Calculated properties

1. Y5ZnIn4 [P4/mmm]: r2SCAN magnetic moment 0.00 μB/atom
2. UNa2Cs2Se4 [C2/m]: r2SCAN+rVV10 magnetic moment 0.00 μB/atom